Simulation summary

Tl9CmTe6 [I4/m] by r2SCAN+rVV10 => net moment 0.00 μB per formula unit
AgCmSe₂ [P4̄2₁m] by r2SCAN+rVV10 => net moment 0.00 μB per formula unit
BaCm₂O₄ [Pnma] by r²SCAN => net moment 0.00 μB per formula unit
LiCmW₂O₈ [P1̄] by r²SCAN => net moment 0.00 μB per formula unit